Cu3NbTe2Se2 (Cmm2) / r2SCAN and r2SCAN+rVV10 (remark: signs depend on the cell's orientation) / electronic contribution to the Pockels coefficient r51: -1.89 pm/V / electronic contribution to the Pockels coefficient r13: -1.75 pm/V / electronic contribution to the Pockels coefficient r33: 1.26 pm/V / electronic contribution to the Pockels coefficient r23: 0.86 pm/V / electronic contribution to the Pockels coefficient r42: 0.85 pm/V
monoclinic AgGaTeS (Cc) / r2SCAN and r2SCAN+rVV10 (remark: signs depend on the cell's orientation) / electronic contribution to the Pockels coefficient r42: -3.89 pm/V / electronic contribution to the Pockels coefficient r51: 3.50 pm/V / electronic contribution to the Pockels coefficient r23: -3.82 pm/V / electronic contribution to the Pockels coefficient r13: 3.44 pm/V / electronic contribution to the Pockels coefficient r53: 2.19 pm/V / electronic contribution to the Pockels coefficient r31: 2.07 pm/V
orthorhombic MgMoTeO6 (P21212) / r2SCAN and r2SCAN+rVV10 (remark: signs depend on the cell's orientation) / electronic contribution to the Pockels coefficient r52: -1.23 pm/V / electronic contribution to the Pockels coefficient r41: -1.16 pm/V / electronic contribution to the Pockels coefficient r63: -0.91 pm/V
hilgardite-1A (Ca2B5O9Cl·H2O) / DFT (r2SCAN) (remark: signs depend on the cell's orientation) / electronic contribution to the Pockels coefficient r51: -0.42 pm/V / electronic contribution to the Pockels coefficient r61: 0.16 pm/V / electronic contribution to the Pockels coefficient r13: -0.40 pm/V / electronic contribution to the Pockels coefficient r42: -0.18 pm/V / electronic contribution to the Pockels coefficient r11: -0.34 pm/V / electronic contribution to the Pockels coefficient r23: -0.17 pm/V
rhombohedral perovskite KNbO3 / DFT (r2SCAN) (remark: signs depend on the cell's orientation) / electronic contribution to the Pockels coefficient r33: -3.52 pm/V / electronic contribution to the Pockels coefficient r51: -2.15 pm/V / electronic contribution to the Pockels coefficient r13: -1.97 pm/V / electronic contribution to the Pockels coefficient r22: 0.85 pm/V
cubic NaBrO3 (P213) / DFT (r2SCAN) (remark: signs depend on the cell's orientation) / electronic contribution to the Pockels coefficient r41: -0.24 pm/V
BaCa2Y6O12 (P-6) / DFT (r2SCAN) (remark: signs depend on the cell's orientation) / electronic contribution to the Pockels coefficient r11: -0.06 pm/V / electronic contribution to the Pockels coefficient r22: 0.02 pm/V
monoclinic Cu2CdSiTe2S2 (C2) / DFT (r2SCAN) (remark: signs depend on the cell's orientation) / electronic contribution to the Pockels coefficient r32: 2.56 pm/V / electronic contribution to the Pockels coefficient r43: 2.65 pm/V / electronic contribution to the Pockels coefficient r63: 1.77 pm/V / electronic contribution to the Pockels coefficient r52: 1.80 pm/V / electronic contribution to the Pockels coefficient r22: 1.53 pm/V / electronic contribution to the Pockels coefficient r41: 1.89 pm/V
AgZn2InTe4 (I-42m) / r2SCAN and r2SCAN+rVV10 (remark: signs depend on the cell's orientation) / electronic contribution to the Pockels coefficient r63: -4.96 pm/V / electronic contribution to the Pockels coefficient r41: -4.91 pm/V
VO2F (Cc) / DFT (r2SCAN) (remark: signs depend on the cell's orientation) / electronic contribution to the Pockels coefficient r33: 6.40 pm/V / electronic contribution to the Pockels coefficient r31: -0.70 pm/V / electronic contribution to the Pockels coefficient r53: 0.23 pm/V / electronic contribution to the Pockels coefficient r51: 2.03 pm/V / electronic contribution to the Pockels coefficient r23: 2.20 pm/V / electronic contribution to the Pockels coefficient r42: 2.17 pm/V
orthorhombic MgZnSe2 (Pmn21) / r2SCAN and r2SCAN+rVV10 (remark: signs depend on the cell's orientation) / electronic contribution to the Pockels coefficient r33: 1.49 pm/V / electronic contribution to the Pockels coefficient r13: -0.86 pm/V / electronic contribution to the Pockels coefficient r51: -0.85 pm/V / electronic contribution to the Pockels coefficient r23: -0.66 pm/V / electronic contribution to the Pockels coefficient r42: -0.64 pm/V
melilite-type La2Be2GeO7 / DFT (r2SCAN) (remark: signs depend on the cell's orientation) / electronic contribution to the Pockels coefficient r41: -0.13 pm/V / electronic contribution to the Pockels coefficient r63: -0.13 pm/V
CuCd2GaTe4 (I-42m) / r2SCAN and r2SCAN+rVV10 (remark: signs depend on the cell's orientation) / electronic contribution to the Pockels coefficient r41: -5.36 pm/V / electronic contribution to the Pockels coefficient r63: -5.25 pm/V
monoclinic Ba3SrMg2Si4O14 (Cm) / DFT (r2SCAN) (remark: signs depend on the cell's orientation) / electronic contribution to the Pockels coefficient r11: 0.09 pm/V / electronic contribution to the Pockels coefficient r42: 0.07 pm/V / electronic contribution to the Pockels coefficient r21: -0.11 pm/V / electronic contribution to the Pockels coefficient r51: -0.06 pm/V / electronic contribution to the Pockels coefficient r23: 0.07 pm/V / electronic contribution to the Pockels coefficient r62: -0.11 pm/V
hexagonal Na6WP4 (P63mc) / DFT (r2SCAN) (remark: signs depend on the cell's orientation) / electronic contribution to the Pockels coefficient r33: -6.75 pm/V / electronic contribution to the Pockels coefficient r13: -0.45 pm/V / electronic contribution to the Pockels coefficient r51: -0.40 pm/V
orthorhombic Y2WO6 (P212121) / DFT (r2SCAN) (remark: signs depend on the cell's orientation) / electronic contribution to the Pockels coefficient r63: 0.13 pm/V / electronic contribution to the Pockels coefficient r41: 0.13 pm/V / electronic contribution to the Pockels coefficient r52: 0.13 pm/V
orthorhombic Mg3HgSe4 (Pmn21) / r2SCAN and r2SCAN+rVV10 (remark: signs depend on the cell's orientation) / electronic contribution to the Pockels coefficient r33: -2.37 pm/V / electronic contribution to the Pockels coefficient r13: 1.18 pm/V / electronic contribution to the Pockels coefficient r51: 1.17 pm/V / electronic contribution to the Pockels coefficient r23: 1.15 pm/V / electronic contribution to the Pockels coefficient r42: 1.11 pm/V
half-Heusler NbRuSb / DFT (r2SCAN) (remark: signs depend on the cell's orientation) / electronic contribution to the Pockels coefficient r41: -0.83 pm/V
half-Heusler LiMgBi (F-43m) / r2SCAN and r2SCAN+rVV10 (remark: signs depend on the cell's orientation) / electronic contribution to the Pockels coefficient r41: 3.27 pm/V
monoclinic Mg(IO3)2 (P21) / DFT (r2SCAN) (remark: signs depend on the cell's orientation) / electronic contribution to the Pockels coefficient r22: 2.80 pm/V / electronic contribution to the Pockels coefficient r43: 2.49 pm/V / electronic contribution to the Pockels coefficient r32: 2.22 pm/V / electronic contribution to the Pockels coefficient r61: 2.33 pm/V / electronic contribution to the Pockels coefficient r12: 2.10 pm/V / electronic contribution to the Pockels coefficient r63: -0.01 pm/V
SrB12H12 (P31c) / DFT (r2SCAN) (remark: signs depend on the cell's orientation) / electronic contribution to the Pockels coefficient r33: -1.59 pm/V / electronic contribution to the Pockels coefficient r51: 0.79 pm/V / electronic contribution to the Pockels coefficient r13: 0.80 pm/V / electronic contribution to the Pockels coefficient r11: -0.04 pm/V
tetragonal Cu4TiSe4 (I-42m) / DFT (r2SCAN) (remark: signs depend on the cell's orientation) / electronic contribution to the Pockels coefficient r63: 4.85 pm/V / electronic contribution to the Pockels coefficient r41: 4.74 pm/V
lithium formate monohydrate (CH3LiO3) / r2SCAN and r2SCAN+rVV10 (remark: signs depend on the cell's orientation) / electronic contribution to the Pockels coefficient r13: -0.51 pm/V / electronic contribution to the Pockels coefficient r42: -0.27 pm/V / electronic contribution to the Pockels coefficient r33: 0.69 pm/V / electronic contribution to the Pockels coefficient r51: -0.49 pm/V / electronic contribution to the Pockels coefficient r23: -0.33 pm/V
Zn5Se4S (R3m) / DFT (r2SCAN) (remark: signs depend on the cell's orientation) / electronic contribution to the Pockels coefficient r33: 2.43 pm/V / electronic contribution to the Pockels coefficient r22: -1.66 pm/V / electronic contribution to the Pockels coefficient r51: -1.14 pm/V / electronic contribution to the Pockels coefficient r13: -1.13 pm/V